DFT results

amorphous TiO2, C on Ti's site, mean over sites | HSE (remark: this method missed its lab check; a learned potential made the glass; only 2 of 6 sites gave a value) | vertical charge transition level above the VBM, charge +1 to 0: 2.44 eV | vertical CTL (+1 → 0) depth from the CBM: 1.78 eV
NiRh8 in I4/mmm | r²SCAN | shear modulus G: 146 GPa | modulus of elasticity: 372 GPa | Poisson ratio (ν): 0.27 | density: 12.1 g/cm3 | K: 272 GPa | universal elastic anisotropy (A$_U$): 0.29
Zn$_2$HgTe$_3$ in Cc, vacancy on the Te sublattice, 4a site, fractional coordinates 0.14, 0.09, 0.39, growth limit where the defect forms most readily | r2SCAN+rVV10 with HSE06 band edges | defect formation energy ΔH$_D$,q (q = +2, E$_F$ = E$_V$): 1.09 eV | defect formation energy ΔH$_D$,q (q = +1, E$_F$ = E$_V$): 1.97 eV | defect formation energy ΔH$_D$,q (q = 0, E$_F$ = E$_V$): 1.77 eV | defect formation energy ΔH$_D$,q (q = -1, E$_F$ = E$_V$): 2.81 eV | defect formation energy ΔH$_D$,q (q = -2, E$_F$ = E$_V$): 3.47 eV
Lu$_4$PbBaO$_8$ in Amm2 | MACE-MPA-0 (machine-learned potential) | E$_f$: -3.24 eV/atom
LiOH·H$_2$O in C2/m | r2SCAN and r2SCAN+rVV10 | ion-clamped dielectric constant: 2.26 | phonon contribution to the static permittivity: 2.33 | refraction index: 1.50 | birefringence magnitude: 0.075 | reflectance in the transparent region below the gap: 0.041 | α$_e$: 3.11 Å³ per formula unit; vs experiment: refractive index = 1.46 (monoclinic, at 589 nm, least principal value, 298 K)
zinc-blende InAs in F-43m, interstitial Cl, in the growth that favours it most | r2SCAN+rVV10 with HSE06 band edges | E$_{form}$ (E$_F$ at midgap): 2.08 eV
ZnCd$_2$MgTe$_4$ in R3m | GGA-PBEsol | atomic volume: 32.4 Å3/atom
PtCo$_2$Nb in P4/mmm | optB86b-vdW+SOC | magnetic moment per atom: 0.19 μB/atom
Ru$_4$Sr$_2$Si$_2$AsP in Amm2, -3% axial strain in the [010] direction | MACE-MPA-0 (machine-learned potential) | atomic volume: 18.4 Å3/atom
Ga$_8$In$_3$Zn$_3$ in Immm | r²SCAN | ρλ along the worst axis: 12.5 ×10⁻¹⁶ Ω m²
PrLa$_2$K$_3$S$_6$ in C2/m | r2SCAN+rVV10 | average Bader volume of K: 21.3 Å3 | average Bader volume of La: 21.4 Å3 | average Bader volume of Pr: 20.2 Å3 | average Bader volume of S: 35.7 Å3
CdAg$_2$SiTe$_3$Se in Cm, holes | HSE06 + SOC | Seebeck coefficient (1e+18 cm⁻³ doping, 600 K): 570 μV K⁻¹ | Seebeck coefficient (1e+19 cm⁻³ doping, 600 K): 378 μV K⁻¹ | Seebeck coefficient (1e+20 cm⁻³ doping, 600 K): 215 μV K⁻¹ | Seebeck coefficient (1e+21 cm⁻³ doping, 600 K): 97 μV K⁻¹
Zn$_2$Be$_3$O$_5$ in R3m | HSE | calculated minimum direct band gap: 3.238 eV; vs experiment: Be0.6Zn0.4O (alloy, wurtzite, P63mc): band gap = 5.01 eV
CuKH$_2$ in C2/m, +3% [001] uniaxial strain, lateral dimensions fixed | r²SCAN | lowest zone-center optical phonon frequency (negative if imaginary): 62.55 cm⁻¹ | average high-frequency dielectric constant: 4.063 | mean long-wavelength refractive index: 2.016
P3$_2$21 SiO$_2$(10$\bar{1}$0) on a P4$_2$/mnm SnO$_2$(100) substrate | r2SCAN+rVV10 with HSE06 band edges | valence band step from SnO$_2$ to SiO$_2$: -0.368 eV | conduction band step from SnO$_2$ to SiO$_2$: 4.64 eV
Pt$_3$RhSb$_8$ in P2/m | r2SCAN+rVV10 | shear modulus G: 56 GPa | modulus of elasticity: 146 GPa
SrTiO3 in R-3c, N on O's site, in the growth that favours it most | r2SCAN with HSE06 band edges (remark: further charges may be stable; By its imaginary polar vibration the perfect crystal would distort at 0 K, and these numbers are for the undistorted form) | E$_{form}$ (E$_F$ at midgap): 1.86 eV
FeBa$_2$O$_4$ in P2$_1$/c | r2SCAN+U shifted to the HSE06 gap | static index of refraction (electronic only): 2.05 | ion-clamped dielectric constant: 4.21 | index of refraction n for 589 nm light: 2.22 | Δn (long-wavelength limit): 0.154 | birefringence Δn at 589 nm: 0.259 | direct absorption edge (α = 1 μm⁻¹): 2.48 eV
Sc$_5$O$_2$N$_3$ in R$\bar{3}$m | r²SCAN | E$_f$: -2.67 eV/atom
MnCrO3 in P-1 | r2SCAN+U | Cr quadrupolar coupling magnitude: 3.54 MHz | highest NQR transition frequency for Cr: 1.96 MHz
MgRuIrO6 in P-31c, at 300 K | r²SCAN (remark: metallic, and in good metals electrons carry most of the heat; the lattice part leaves out scattering by electrons, so may be too high) | lattice contribution to the thermal conductivity along a within one grain of size 100 nm: 9.2 W/(m K) | lattice thermal conductivity κ$_L$ of an individual 100 nm crystallite along the b axis: 9.2 W/(m K) | single-grain lattice thermal conductivity κ$_l$ (c axis, 100 nm grain): 9.8 W/(m K)
Nb$_5$Sr$_2$O$_9$ in P4/mmm | BEEF-vdW | E$_f$: -2.55 eV/atom
Ir$_3$Hf$_2$Sc in P4/mmm | r²SCAN | colour parameter L*: 75 | CIE 1976 a* coordinate: 6 | b* value: 4 | C*: 7
Ba2Pd4AuGe3 in P-4m2 | r²SCAN | zz component of the Ba electric-field-gradient tensor in its principal axis system: 1.54 ×10²¹ V/m² | EFG asymmetry parameter η at the Ba site: 0.75 | Ba quadrupolar coupling magnitude: 8.78 MHz | highest NQR transition frequency for Ba: 4.78 MHz
SnCaO$_3$, (110) thin film, thickness t ≈ 12 Å (ordered-cell indices) | DFT-LDA | calculated minimum direct band gap: 1.581 eV
PdNiTe$_3$ in Pm | r²SCAN | calculated band gap E$_g$: 0.00 eV
In$_2$Pd$_5$Ca in Immm | r²SCAN | colour parameter L*: 82 | CIE 1976 a* coordinate: -1 | b* value: 5 | C*: 5
CuLiKBr$_3$ in C2/m | HSE | calculated direct gap E$_g$^dir: 3.55 eV | calculated band gap including spin-orbit coupling: 3.48 eV
I4$_1$/amd Sn(101)/Pnma ZrGe(010) junction, coincidence cell 2 | r2SCAN+rVV10 | W$_{sep}$: 1.68 J/m^2 | minimum atom–atom distance between film and substrate: 2.75 Å | CPD: 0.551 eV
SnNiAg$_2$F$_8$ in P2/m | r2SCAN+U | spacing between the uppermost valence band and the next one of like spin: 0.00 eV
FeB$_2$O$_4$ in P$\bar{1}$ | r2SCAN+U | stiffness coefficient c$_{44}$: 70.5 GPa | stiffness coefficient c$_{55}$: 126 GPa | stiffness coefficient c$_{66}$: 91.3 GPa | stiffness coefficient c$_{14}$: -22.0 GPa | stiffness coefficient c$_{15}$: -2.2 GPa | stiffness coefficient c$_{16}$: 3.3 GPa
CuAgCs$_2$Br$_4$ in Fddd | r2SCAN+rVV10 | hole effective mass along [100]: 8.6 mₑ | hole effective mass along the b axis: 31 mₑ